Compound; Space group; System; Method; Remark; Maximum zone-center phonon frequency (no LO-TO splitting) [cm⁻¹]
trigonal Li3FrS2; P-3m1, No. 164; -; vdW-DF2; without LO-TO splitting; 649
monoclinic Pt2TiS3Se3; Cm, No. 8; biaxially strained by -0.75% in the (001) plane; rVV10; without LO-TO splitting; 381